Computed values

- ordered Al0.5Ga1.5S3 (P1): DFT-r2SCAN average distance from Al to its 4 nearest neighbors 2.269 Å